Simulation summary

compound; space group; method; volume at 300 K with vibrations by a learned potential [Å³ per atom]
monoclinic scandium tin sulfide Sc2SnS5; #12; a learned potential, at 300 K with vibrations, on a structure that the potential relaxed and DFT didn't; 22.42